First-principles data

[r²SCAN] Sc2PdAu (space group P4/mmm): shear modulus = 37.8 GPa, Young's modulus = 103 GPa, Poisson ratio = 0.36, density = 8.76 g/cm³, hydrostatic bulk modulus = 119 GPa, universal anisotropy index = 0.19
[r²SCAN] Ni4Y2AsP3 (space group P-4m2, No. 115): shear modulus = 63.8 GPa, Young's modulus = 168 GPa, Poisson ratio = 0.31, density = 6.61 g/cm³, hydrostatic bulk modulus = 149 GPa, universal anisotropy index = 0.25
[r²SCAN] Sr6Ir5O15 (space group R32): shear modulus = 41.2 GPa, Young's modulus = 109 GPa, Poisson ratio = 0.33, density = 8.04 g/cm³, hydrostatic bulk modulus = 100 GPa, universal anisotropy index = 0.94
[r²SCAN] Sn3Ni20B6 (space group Fm-3m, No. 225): shear modulus = 81.8 GPa, Young's modulus = 219 GPa, Poisson ratio = 0.34, density = 8.95 g/cm³, hydrostatic bulk modulus = 230 GPa, universal anisotropy index = 0.03
[r²SCAN] In3ZnIr2Ca2 (space group Cm, No. 8): shear modulus = 29.5 GPa, Young's modulus = 77.5 GPa, Poisson ratio = 0.31, density = 8.42 g/cm³, hydrostatic bulk modulus = 66.7 GPa, universal anisotropy index = 1.6
[r²SCAN] MgCuAgIn (space group F-43m): shear modulus = 31.6 GPa, Young's modulus = 84.4 GPa, Poisson ratio = 0.34, density = 7.48 g/cm³, hydrostatic bulk modulus = 86.4 GPa, universal anisotropy index = 4.2
[r²SCAN+rVV10] AlLaTe3 (space group C2/m, No. 12): shear modulus = 20.6 GPa, Young's modulus = 53.3 GPa, Poisson ratio = 0.29, density = 5.55 g/cm³, hydrostatic bulk modulus = 41.5 GPa, universal anisotropy index = 0.85
[r²SCAN+U] VSnBaF6 (space group P1, No. 1): shear modulus = 17.4 GPa, Young's modulus = 45.8 GPa, Poisson ratio = 0.31, density = 5.08 g/cm³, hydrostatic bulk modulus = 34.1 GPa, universal anisotropy index = 2.0
[r²SCAN] In3Pd2Zr3 (space group P-62m, No. 189): shear modulus = 45.8 GPa, Young's modulus = 122 GPa, Poisson ratio = 0.33, density = 8.43 g/cm³, hydrostatic bulk modulus = 116 GPa, universal anisotropy index = 0.84
[r²SCAN] AlAgPdSc (space group F-43m, No. 216): shear modulus = 32.6 GPa, Young's modulus = 89.9 GPa, Poisson ratio = 0.38, density = 7.09 g/cm³, hydrostatic bulk modulus = 122 GPa, universal anisotropy index = 0.73
[r²SCAN] TlCrS2 (space group R3m): shear modulus = 32 GPa, Young's modulus = 82 GPa
[r²SCAN] In2Zr3HfC2 (space group P3m1, No. 156): shear modulus = 92.2 GPa, Young's modulus = 223 GPa, Poisson ratio = 0.21, density = 8.05 g/cm³, hydrostatic bulk modulus = 129 GPa, universal anisotropy index = 0.06
[r²SCAN+rVV10] C12H8N2O6U (space group Cc, No. 9): shear modulus = 7.6 GPa, Young's modulus = 19.7 GPa, Poisson ratio = 0.30, density = 2.80 g/cm³, hydrostatic bulk modulus = 14.8 GPa, universal anisotropy index = 2.1
[r²SCAN] Zn3AgSc2 (space group Pmm2, No. 25): shear modulus = 45.2 GPa, Young's modulus = 115 GPa, Poisson ratio = 0.28, density = 6.17 g/cm³, hydrostatic bulk modulus = 83.4 GPa, universal anisotropy index = 0.37
[r²SCAN] Al2NbZr2 (space group P4/mbm, No. 127): shear modulus = 72.9 GPa, Young's modulus = 181 GPa, Poisson ratio = 0.24, density = 5.58 g/cm³, hydrostatic bulk modulus = 116 GPa, universal anisotropy index = 0.78
[r²SCAN] MoCo3Al2 (space group P4/mmm): shear modulus = 124 GPa, Young's modulus = 300 GPa, Poisson ratio = 0.21, density = 7.50 g/cm³, hydrostatic bulk modulus = 170 GPa, universal anisotropy index = 0.64
[r²SCAN+U] OsFeCa2O6 (space group P21/c, No. 14): shear modulus = 76 GPa, Young's modulus = 198 GPa
[r²SCAN] SrC2O4·H2O (space group P-1, No. 2): shear modulus = 14.0 GPa, Young's modulus = 36.8 GPa, Poisson ratio = 0.31, density = 2.62 g/cm³, hydrostatic bulk modulus = 20.6 GPa, universal anisotropy index = 15
[r²SCAN] K2SO4 (space group Pnma): shear modulus = 18.6 GPa, Young's modulus = 47.3 GPa, Poisson ratio = 0.27, density = 2.69 g/cm³, hydrostatic bulk modulus = 34.4 GPa, universal anisotropy index = 0.12 [measured: shear modulus = 17.4 GPa, Young's modulus = 44.1 GPa, Poisson's ratio = 0.27, density = 2.663 g/cm³ (arcanite, single crystal)]
[r²SCAN] NiY2Ge (space group P21/m, No. 11): shear modulus = 44.5 GPa, Young's modulus = 113 GPa, Poisson ratio = 0.27, density = 5.90 g/cm³, hydrostatic bulk modulus = 83.0 GPa, universal anisotropy index = 0.44
[r²SCAN] Pd5AgSi (space group P4/mmm): shear modulus = 51.3 GPa, Young's modulus = 139 GPa, Poisson ratio = 0.36, density = 10.3 g/cm³, hydrostatic bulk modulus = 163 GPa, universal anisotropy index = 0.53
[r²SCAN] Ti5Sn3 (space group P63/mcm): shear modulus = 53.6 GPa, Young's modulus = 139 GPa, Poisson ratio = 0.30, density = 6.51 g/cm³, hydrostatic bulk modulus = 114 GPa, universal anisotropy index = 0.54
[r²SCAN+rVV10] In3BiTe4 (space group I4/mmm, No. 139): shear modulus = 14.4 GPa, Young's modulus = 39.1 GPa, Poisson ratio = 0.36, density = 7.13 g/cm³, hydrostatic bulk modulus = 46.9 GPa, universal anisotropy index = 0.72
[r²SCAN] Mg3Pd2Cu (space group Cmmm): shear modulus = 31.7 GPa, Young's modulus = 85.5 GPa, Poisson ratio = 0.35, density = 6.20 g/cm³, hydrostatic bulk modulus = 93.2 GPa, universal anisotropy index = 4.6
[r²SCAN] NdCu3Ru4O12 (space group Im-3): shear modulus = 91.5 GPa, Young's modulus = 243 GPa, Poisson ratio = 0.33, density = 7.46 g/cm³, hydrostatic bulk modulus = 237 GPa, universal anisotropy index = 0.29
[r²SCAN+U] TlCrP2O7 (space group P21/c): shear modulus = 47.5 GPa, Young's modulus = 116 GPa, Poisson ratio = 0.22, density = 4.86 g/cm³, hydrostatic bulk modulus = 68.1 GPa, universal anisotropy index = 0.64
[r²SCAN] AgPtMgSc (space group F-43m, No. 216): shear modulus = 38.1 GPa, Young's modulus = 103 GPa, Poisson ratio = 0.35, density = 8.79 g/cm³, hydrostatic bulk modulus = 110 GPa, universal anisotropy index = 0.70
[r²SCAN] Sr2Ni3CuSi2 (space group P3m1): shear modulus = 39.5 GPa, Young's modulus = 102 GPa, Poisson ratio = 0.29, density = 5.27 g/cm³, hydrostatic bulk modulus = 79.6 GPa, universal anisotropy index = 2.4
[r²SCAN] NiTiP (space group Pnma, No. 62): shear modulus = 106 GPa, Young's modulus = 271 GPa, Poisson ratio = 0.28, density = 6.19 g/cm³, hydrostatic bulk modulus = 204 GPa, universal anisotropy index = 0.08
[r²SCAN] FeRh5Cu2 (space group I4/mmm): shear modulus = 96.5 GPa, Young's modulus = 253 GPa, Poisson ratio = 0.31, density = 11.1 g/cm³, hydrostatic bulk modulus = 224 GPa, universal anisotropy index = 0.92
[r²SCAN] CaZrV2O8 (space group I-4m2): shear modulus = 56.6 GPa, Young's modulus = 151 GPa, Poisson ratio = 0.33, density = 3.97 g/cm³, hydrostatic bulk modulus = 144 GPa, universal anisotropy index = 2.0
[r²SCAN] Ir4Sc11 (space group Fm-3m, No. 225): shear modulus = 36.3 GPa, Young's modulus = 97.8 GPa, Poisson ratio = 0.35, density = 7.05 g/cm³, hydrostatic bulk modulus = 107 GPa, universal anisotropy index = 0.30